Calculated properties

According to r2SCAN, rhombohedral Ga₂NAs in R3m (at 6 GPa) has an a-axis length of 3.521 Å, a c-axis length of 17.72 Å, a ρ of 5.979 g/cm^3, an average nearest-neighbor distance of 2.062 Å, a minimum first-shell distance around As of 2.300 Å and a distance from As to its farthest first-shell neighbor of 2.396 Å.
At the r2SCAN level, cubic CoSnGe in F4̄3m (remark: metallic, and in good metals electrons carry most of the heat) shows an electronic thermal conductivity κ_e at 300 K estimated using the Wiedemann-Franz law of 36 W/(m·K), a bulk modulus divided by modulus of rigidity of 3.39, a longitudinal elastic wave velocity (v_l) of 4.54 km/s, a speed of sound (transverse waves) of 2.09 km/s, a mean acoustic wave velocity of 2.35 km/s, a Debye characteristic temperature of 272 K and a κ_L,min of 0.73 W/(m·K).